| formula | space group | method | result |
|---|---|---|---|
| Ba$_{2}$ZnF$_{6}$ | P2$_{1}$/c, #14 | r2SCAN | elastic stiffness C44 23.6 GPa; elastic stiffness C55 18.4 GPa; elastic stiffness C66 24.7 GPa; elastic stiffness C15 3.6 GPa; elastic stiffness C25 -2.0 GPa; elastic stiffness C35 11.1 GPa |
| ZrNbCr$_{4}$ | F-43m, #216 | r2SCAN | elastic stiffness C11 299 GPa; elastic stiffness C12 175 GPa; elastic stiffness C44 79.5 GPa |